First-principles data

Formula & Space group & Theory & ε_∞ (AMSET input) \\
\hline
tetragonal RbBaYWO6 & P42/mmc & perturbation theory (r2SCAN) & 4.3 \\
InGa2Te3 & C2/m & perturbation theory (r2SCAN) & 7.9 \\